ordered Ba0.25Ca0.75F2 in Pm-3m | DFT-r2SCAN | bandgap pressure coefficient α_P: 40.2 meV/GPa | theoretical slope of E_g versus the natural logarithm of volume: -3.20 eV | theoretical dE_g^dir/d ln V: -4.83 eV | bulk modulus under hydrostatic loading: 79.6 GPa
Na10Be4Si4O17 in P-43m | DFT-r2SCAN | bandgap pressure coefficient α_P: 90.6 meV/GPa | theoretical slope of E_g versus the natural logarithm of volume: -6.87 eV | bulk modulus under hydrostatic loading: 75.9 GPa